Computed values

At the DFT (PBEsol) level, Hf4Zr5 in No. 194 shows a cell volume (54 atoms) of 1193 Å³ and a volume per atom of 22.10 Å³. At the PET-OMat-S (machine-learned potential) level, TiTaN in No. 123 shows a volume of the unit cell of 38.40 Å³ and a number of atoms in the cell of 3.